Within r2SCAN+rVV10, C7H14CuN4S2 (#4) is found to have a net moment per formula unit of 1.00 μB.